Calculated properties

When the junction between Ge and In0.125Al0.875P0.625Sb0.375 on a (110) Ge substrate is calculated with HSE06 + spin-orbit coupling (remark: this method failed a lab check: barrier for electrons), the CBM of In0.125Al0.875P0.625Sb0.375 relative to Ge is -0.173 eV.

We ran r²SCAN on Ta3ZnMg4N8 (space group R-3m) and found that its mean Bader effective charge QB of Mg is 1.73 e, its mean Bader effective charge QB of Zn is 1.19 e, its mean Bader effective charge QB of Ta is 2.49 e and its mean Bader effective charge QB of N is -1.95 e.